{"formula": "Mg2 Pt1", "sg": "I4/mcm", "xc": "r2SCAN", "volume of the conventional unit cell [Å³]": 223.7, "number of atoms in the cell": 12, "volume per atom [Å³]": 18.64}